Simulation summary

CoTiP [No. 216]
functional: DFT (PBEsol)
mean electron effective mass: 0.58 m_e

HgZnCdMgSe4 [No. 6], 2/2 superlattice
functional: GLLB-SC
mean electron effective mass: 0.11 m_e

C9H7CrO3 [No. 2]
functional: r²SCAN+rVV10
mean electron effective mass: 11.00 m_e

Ga4AgCuAs2S4 [No. 21]
functional: HISS
mean electron effective mass: 0.19 m_e

URb3Cl6 [No. 14]
functional: r²SCAN+U
mean electron effective mass: 0.88 m_e

SnAl4As2Se [No. 121]
functional: DFT (PBEsol)
remark: doubtful
mean electron effective mass: 0.13 m_e

SnBiSbO6 [No. 149]
functional: r2SCAN meta-GGA
mean electron effective mass: 0.47 m_e

IrAsS [Pmn21]
functional: DFT (PBEsol)
mean electron effective mass: 0.55 m_e

Na3SF [Pnma]
functional: r2SCAN meta-GGA
mean electron effective mass: 0.35 m_e

AlAuO2 [No. 33]
functional: DFT (PBEsol)
mean electron effective mass: 0.98 m_e

NbBa2N3 [No. 15]
functional: r2SCAN meta-GGA
mean electron effective mass: 0.93 m_e

KN3O4 [No. 14]
functional: r2SCAN meta-GGA
mean electron effective mass: 15.00 m_e

InCdLiSe3 [No. 8], (010)-plane biaxial strain: +3%, cell clamped out of plane
functional: TASK
mean electron effective mass: 0.26 m_e

ordered Mg0.5Zn0.5Te [No. 31]
functional: r²SCAN+rVV10
mean electron effective mass: 0.23 m_e

SnIn2Se4 [No. 111]
functional: r²SCAN+rVV10
mean electron effective mass: 0.40 m_e

TlNaBr2Cl2 [No. 8]
functional: r2SCAN meta-GGA
mean electron effective mass: 0.52 m_e